Computed values

r2SCAN+U run on Ga2CrSbO8 (Cmmm) finished: rigidity modulus = 112 GPa, E = 288 GPa, transverse contraction ratio = 0.28, density = 6.00 g/cm3, inverse volume compressibility = 216 GPa, universal anisotropy index A^U = 1.2
r2SCAN meta-GGA run on HfN5Sc5 (C2/m, No. 12), P = 3 GPa finished: cell volume per atom = 12.3 Å^3/atom
r2SCAN meta-GGA run on PdScSn (P-62c, No. 190) finished: unscreened Drude plasma energy = 1.99 eV, unscreened plasma energy (minimum over polarisation directions) = 1.26 eV, lowest-energy plasmon = 13.79 eV, solar absorptance of an opaque sample = 45 %, visible transmittance T_vis at a film thickness of 10 nm = 20 %, hyperbolic bandwidth = 0.00 eV
r2SCAN meta-GGA run on calcium iridate (P21/c, No. 14), without spin polarization finished: density = 8.15 g/cm3, atomization energy per atom = 5.39 eV atom⁻¹
HSE06 hybrid DFT run on C2H6SeSCl2 (P21, No. 4) finished: optical dielectric constant = 3.38, RI = 1.84, linear birefringence = 0.281, optical reflectivity at photon energies below Eg = 0.087, electronic dipole polarizability = 17.5 Å³ per formula unit
HSE06 hybrid DFT run on rutile tin(IV) oxide (P42/mnm, No. 136), In on the Sn site finished: magnetic moment (q = +1) = 2 μ_B, magnetic moment (q = 0) = 1 μ_B, magnetic moment (q = -1) = 0 μ_B
r2SCAN+rVV10 run on C4H8CuO6 (P-1, No. 2) finished: elastic stiffness C24 = -1.0 GPa, elastic stiffness C25 = 1.0 GPa, elastic stiffness C26 = 5.6 GPa, elastic stiffness C34 = 1.2 GPa, elastic stiffness C35 = 1.4 GPa, elastic stiffness C36 = -1.5 GPa
r2SCAN+rVV10 shifted to the HSE06 gap run on RbLaTiS4 (P21/m) finished: n(589 nm, E ⊥ ab) = 2.32, refractive index along the b axis at 589 nm = 2.40, refractive index na at 589 nm = 2.49